Computed values

[HSEsol] H4LiY in Pban, #50: net magnetic moment = 0.00 μB per formula unit
[rMS-RPBEl] CoCr5 in Cmmm, #65 (remark: doubtful; another spin order may be lower): net moment per formula unit = 2.99 μB
[PBE+U] LiO4VY in P4/nmm, #129: total spin moment = 0.00 μB/formula unit
[r2SCAN meta-GGA] O12Os3PaTl2 in R-3m, #166: magnetic moment = 0.00 μB/formula unit
[r2SCAN meta-GGA] BiCo2Mn in Immm, #71 (remark: another spin order may be lower): M_tot per f.u. = 6.02 μ_B
[r2SCAN+rVV10] C4H8CuN2O6 in P21/c, #14: net magnetic moment = 0.00 μB per formula unit
[r2SCAN meta-GGA] AuPd2Rh in R-3m, #166: total spin moment per formula unit = 2.01 μB
[r2SCAN+U] Mn2O6ScTa in P21/c, #14: M_tot per f.u. = 0.00 μ_B
[HSE06 hybrid DFT] Re3S6Te2W in P3m1, #156 (remark: doubtful: the run may have ended in a false, metastable or unconverged electronic or spin state): net magnetisation = 0.00 μB per formula unit
[r2SCANh] Ga4SnO8 in C2/m: total magnetic moment = 0.00 μB/formula unit
[SOGGA] double perovskite CoFeLa2O6 in R-3, #148: net moment = 5.0 μB/formula unit
[HSE06 hybrid DFT] GaN3 in I4/mcm, #140: M_tot per f.u. = 0.00 μ_B
[r2SCAN meta-GGA] FeAu9Cu2 in P4/mmm (remark: another spin order may be lower): net magnetic moment = 3.20 μB per formula unit
[r2SCAN meta-GGA] CoFeMnNi in P4mm, #99: total spin moment per formula unit = 9.48 μB
[r2SCAN meta-GGA] MnSe5Zn4 in Cm, #8: magnetic moment per formula unit = 0.00 μB
[r2SCAN meta-GGA] BeGeO5Ti in Pnma, #62: total magnetic moment = 0.00 μB per formula unit
[r2SCAN meta-GGA] Hf2In2Ti3 in C2/m, #12: net magnetic moment = 0.00 μB per formula unit
[r2SCAN+rVV10] F4H3K in R-3c, #167: magnetic moment = 0.00 μB per formula unit
[r2SCAN meta-GGA] AlSc3Zn2 in P4/mmm, #123: magnetic moment = 0.00 μB per formula unit
[r2SCAN meta-GGA] BeMg3Si2Y3 in P-62m, #189: M_tot per f.u. = 0.50 μ_B
[DFT (PBEsol)] CoFe2Pd9 in P4/mmm, #123: magnetic moment = 11.72 μB/formula unit
[r2SCAN+U] F6FeMo in Imma, #74 (remark: the magnetic order is undecided): total magnetic moment = 2.0 μB/formula unit
[r2SCAN meta-GGA] Fe2GdSi2 in I4/mmm, #139 (remark: doubtful: the cell isn't fully relaxed): M_tot per f.u. = 4.44 μ_B
[r2SCAN meta-GGA] AsSc3Te3 in P21/m, #11: net magnetisation = 0.00 μB per formula unit
[r2SCAN meta-GGA] Mo2N4Zr in C2/c, #15: total spin moment per formula unit = 0.00 μB
[r2SCAN meta-GGA] O8Sr3V2Y in Cm, #8 (remark: the magnetic order is undecided): magnetic moment per formula unit = 0.00 μB
[r2SCAN meta-GGA] elpasolite Cl6Cs2KSc: total magnetic moment = 0.00 μB/formula unit
[r2SCAN+rVV10] OsS24Ti7 in Cm, #8: total spin moment = 0.00 μB/formula unit
[DFT-LDA] Co3Ge2S2 in R-3m: magnetic moment = 0.39 μB per formula unit
[r2SCAN+rVV10] RbSb3Zn3 in Fmmm, #69: M_tot per f.u. = 0.00 μ_B
[DFT-LDA] Co3In2Ni3 in Fmmm, #69 (remark: another spin order may be lower): total spin moment = 4.61 μB/formula unit
[r2SCAN meta-GGA] trigonal kalsilite (AlKO4Si): net magnetisation = 0.00 μB per formula unit